Computed values

Within MS-B86bl, Rb2CuBr3Cl (Amm2) (remark: not the ground state) is found to have a magnetic moment per atom of 0.14 μB/atom. the copper zinc fluoride CuZnF6 (P-31c) was studied in r2SCAN, where its magnetic moment per atom equals 0.12 μB/atom. C16H18Cs2N4O12V2 (P-1) was studied in r²SCAN+rVV10, where its magnetic moment per atom equals 0.00 μB/atom. Within r²SCAN+U, LiMnVO4 (Cmcm) is found to have a magnetic moment per atom of 0.00 μB/atom. MnIr4CuCd2 (P4/mmm) was studied in GAM (remark: doubtful), where its magnetic moment per atom equals 0.19 μB/atom. NaLiZnGa2Te5 (P212121) was studied in r²SCAN+rVV10, where its magnetic moment per atom equals 0.00 μB/atom. Within r²SCAN+rVV10, La2GeTe4 (I-42d) is found to have a magnetic moment per atom of 0.00 μB/atom. Within r2SCAN, the silver chromium tantalum sulfide Ag2Cr3TaS8 (R-3m) is found to have a magnetic moment per atom of 0.00 μB/atom. HoOBr (R-3m) was studied in r²SCAN+rVV10 (remark: 4f moments left out), where its magnetic moment per atom equals 0.00 μB/atom. the silver copper palladium oxide AgCuPdO2 (P1) was studied in r2SCAN, where its magnetic moment per atom equals 0.00 μB/atom. the chromium molybdenum selenide Cr3MoSe8 (Pm) was studied in r²SCAN+rVV10, where its magnetic moment per atom equals 0.00 μB/atom. Within r²SCAN+U, Mn4SnH2Si4B2O18 (P-1) is found to have a magnetic moment per atom of 0.00 μB/atom. the iron nickel titanium oxide FeNiTi2O6 (R3) was studied in SCAN, where its magnetic moment per atom equals 0.60 μB/atom. intermetallic Sc2Mg2Fe (I4/mmm) was studied in r2SCAN, where its magnetic moment per atom equals 0.00 μB/atom. Hf3FeN (Cmcm) was studied in r2SCAN, where its magnetic moment per atom equals 0.00 μB/atom. Within r²SCAN+rVV10, the potassium lithium plutonium chloride K2LiPuCl6 (P21/c) is found to have a magnetic moment per atom of 0.50 μB/atom.